DFT results

monoclinic K$_4$PdAu$_5$ (C2/m) by r²SCAN -> unit cell volume 533.2 Å³, number of atoms in the cell 20